| Crystal | Symmetry | Case | Method | Electronic heat capacity coefficient γ [mJ/(mol K²)] |
|---|---|---|---|---|
| Sc5Nb2O12 | C2/m, monoclinic | - | PBEsol+DMFT | 3.08 |
| Mo3Pt12Al | P4/mmm, tetragonal | at the lattice parameters of Cr3Pt12Al | PBEsol+DMFT | 75.62 |